Calculated properties

formula & space group & functional & result \\
\hline
HfPd4Au3 & #123 & r²SCAN & EFG V_zz (Hf) -2.29 ×10²¹ V/m²; η of the EFG at Hf 0.00; Hf quadrupolar coupling constant C_Q (absolute value) 187 MHz; highest nuclear quadrupole resonance frequency of hafnium 40.1 MHz; EFG V_zz (Pd) -5.21 ×10²¹ V/m²; η of the EFG at Pd 0.13 \\
Eu(OH)Br & C2/m & r²SCAN & EFG V_zz (Eu) 13.2 ×10²¹ V/m²; η of the EFG at Eu 0.56; Eu quadrupolar coupling constant C_Q (absolute value) 288 MHz; highest nuclear quadrupole resonance frequency of europium 82.0 MHz; EFG V_zz (O) 12.7 ×10²¹ V/m²; η of the EFG at O 0.04 \\
Ti2Mo13 & #2 & r²SCAN & EFG V_zz (Ti) 0.48 ×10²¹ V/m²; η of the EFG at Ti 0.52; Ti quadrupolar coupling constant C_Q (absolute value) 2.85 MHz; highest nuclear quadrupole resonance frequency of titanium 0.594 MHz \\
P2Te & #12 & r2SCAN+rVV10 & EFG V_zz (Te) -61.4 ×10²¹ V/m²; η of the EFG at Te 0.02 \\
Ta2Nb6V & P-1 & r²SCAN & EFG V_zz (Ta) -1.41 ×10²¹ V/m²; η of the EFG at Ta 0.79; Ta quadrupolar coupling constant C_Q (absolute value) 108 MHz; highest nuclear quadrupole resonance frequency of tantalum 21.7 MHz; EFG V_zz (V) -0.43 ×10²¹ V/m²; η of the EFG at V 0.29 \\
Rb2CdPH & #11 & r2SCAN+rVV10 & EFG V_zz (Cd) 28.8 ×10²¹ V/m²; η of the EFG at Cd 0.34; EFG V_zz (P) 3.36 ×10²¹ V/m²; η of the EFG at P 0.87; EFG V_zz (H) 0.42 ×10²¹ V/m²; η of the EFG at H 0.08 \\
Tl4PoO & #11 & r2SCAN+rVV10 & EFG V_zz (Po) -14.8 ×10²¹ V/m²; η of the EFG at Po 0.36; EFG V_zz (O) 0.56 ×10²¹ V/m²; η of the EFG at O 0.84; O quadrupolar coupling constant C_Q (absolute value) 0.347 MHz; highest nuclear quadrupole resonance frequency of oxygen 0.094 MHz \\
TmRhAl & Pnma & r²SCAN & EFG V_zz (Rh) 9.35 ×10²¹ V/m²; η of the EFG at Rh 0.47; EFG V_zz (Al) -1.39 ×10²¹ V/m²; η of the EFG at Al 0.16; Al quadrupolar coupling constant C_Q (absolute value) 4.94 MHz; highest nuclear quadrupole resonance frequency of aluminum 1.47 MHz \\
Sr2RhGa & #160 & r2SCAN+rVV10 & EFG V_zz (Rh) 3.80 ×10²¹ V/m²; η of the EFG at Rh 0.00; EFG V_zz (Ga) 9.80 ×10²¹ V/m²; η of the EFG at Ga 0.00; Ga quadrupolar coupling constant C_Q (absolute value) 40.5 MHz; highest nuclear quadrupole resonance frequency of gallium 20.3 MHz \\
Pd7SnBi2P2 & #139 & r²SCAN & EFG V_zz (Sn) 3.86 ×10²¹ V/m²; η of the EFG at Sn 0.00; EFG V_zz (Bi) -12.0 ×10²¹ V/m²; η of the EFG at Bi 0.00; Bi quadrupolar coupling constant C_Q (absolute value) 122 MHz; highest nuclear quadrupole resonance frequency of bismuth 20.4 MHz \\
Sr2BiIrO6 & #148 & r²SCAN & EFG V_zz (O) 9.28 ×10²¹ V/m²; η of the EFG at O 0.26; O quadrupolar coupling constant C_Q (absolute value) 5.74 MHz; highest nuclear quadrupole resonance frequency of oxygen 1.70 MHz \\
VRhGa2 & P4/mmm & r²SCAN & EFG V_zz (Ga) -2.22 ×10²¹ V/m²; η of the EFG at Ga 0.00; Ga quadrupolar coupling constant C_Q (absolute value) 9.19 MHz; highest nuclear quadrupole resonance frequency of gallium 4.60 MHz \\